Simulation summary

r2SCAN+rVV10 run on P6/mmm NdGa2(10-12) on Pm-3m SrZrO3(100) (remark: this method failed a lab check: work of separation) finished: work of separation = 2.00 J/m²
r2SCAN+rVV10 run on Fm-3m MnO(100) on I-42d AgAlSe2(101) finished: work of separation = 1.06 J/m², shortest distance across = 1.78 Å, interface dipole = -2.01 eV
r2SCAN+rVV10 run on P-3m1 Ge2Sb2Te5(0001) on Fm-3m ZrO2(111) finished: work of separation = 0.311 J/m², shortest distance across = 3.27 Å, interface dipole = -0.0970 eV
r2SCAN+rVV10 run on F-43m ZnTe(111)B on R-3m Bi2GeTe4(0001) finished: work of separation = 0.341 J/m², shortest distance across = 2.71 Å
r2SCAN+rVV10 run on SrWO4(101)/InSe(0001) [P-6m2] finished: work of separation = 0.30 J/m², shortest distance across = 3.09 Å, interface dipole = -0.28 eV
r2SCAN+rVV10 run on Cu(110)/t-ZrO2(100), lattice match 3 (remark: this method failed a lab check: work of separation) finished: work of separation = 1.89 J/m²
r2SCAN+rVV10 run on VB2(10-11)/ZrH2(101) finished: work of separation = 3.02 J/m², shortest distance across = 1.85 Å, contact potential = 0.92 eV
r2SCAN+rVV10 run on Ta2B(211)/VH2(110), lattice match 2 finished: work of separation = 3.84 J/m², shortest distance across = 1.90 Å, contact potential = 0.695 eV
r2SCAN+rVV10 run on NbAs(103)/ZrGe(001) finished: work of separation = 1.93 J/m², shortest distance across = 2.40 Å, contact potential = 1.15 eV
r2SCAN+rVV10 run on K2Se3(100)/cubic CdSe(110) finished: work of separation = 0.557 J/m², shortest distance across = 2.69 Å, interface dipole = -0.596 eV
r2SCAN+rVV10 run on K2Te(110)/LiC(101) finished: work of separation = 0.30 J/m², shortest distance across = 2.97 Å, interface dipole = 0.26 eV
r2SCAN+rVV10 run on K2Pt(111)/WSe2(0001) finished: work of separation = 0.292 J/m², shortest distance across = 3.22 Å, interface dipole = -1.46 eV
r2SCAN+rVV10 run on PtCoO2(0001)/cubic ZnS(111)B, lattice match 2 (remark: this method failed a lab check: work of separation) finished: work of separation = 3.16 J/m²
r2SCAN+rVV10 run on Cmc21 BaMgF4(010) on Ia-3d Y3Al5O12(110) finished: work of separation = 1.35 J/m², shortest distance across = 1.74 Å
r2SCAN+rVV10 run on Al(111)/Mg2Ge(110), lattice match 4 (remark: this method failed a lab check: work of separation) finished: work of separation = 1.20 J/m²
r2SCAN+rVV10 run on Ca2Si(001)/MgSe(100) finished: work of separation = 0.80 J/m², shortest distance across = 2.61 Å, interface dipole = -0.72 eV
r2SCAN+rVV10 run on Al2TiO5(010)/MgTi2O5(001) finished: work of separation = 1.41 J/m², shortest distance across = 1.82 Å, interface dipole = 2.27 eV
r2SCAN+rVV10 run on WB2(0001)/AgAlSe2(103) (remark: this method failed a lab check: work of separation) finished: work of separation = 2.59 J/m²
r2SCAN+rVV10 run on RuAl(110)/InGaAs2(100) [zincblende (110)] (remark: this method failed a lab check: work of separation) finished: work of separation = 2.28 J/m²
r2SCAN+rVV10 run on Au(111)/CaH2(011) (remark: this method failed a lab check: work of separation) finished: work of separation = 1.23 J/m²
r2SCAN+rVV10 run on TiW(111) [bcc (111)]/W2C(010) finished: work of separation = 5.99 J/m², shortest distance across = 2.03 Å, contact potential = -1.42 eV
r2SCAN+rVV10 run on HfSiO4(110)/Ca2Ge(100) finished: work of separation = 0.820 J/m², shortest distance across = 2.25 Å, interface dipole = 1.26 eV
r2SCAN+rVV10 run on Pm-3m AuZn(110) on Pm-3m PdCu3(110), fit 3 finished: work of separation = 2.87 J/m², shortest distance across = 2.46 Å, contact potential = 0.545 eV
r2SCAN+rVV10 run on In(101) on KCl(001) (remark: this method failed a lab check: a work of adhesion's change between two substrates) finished: work of separation = 0.25 J/m², work of adhesion (at most twice the metal's surface energy) = 0.25 J/m², contact angle = 121 degrees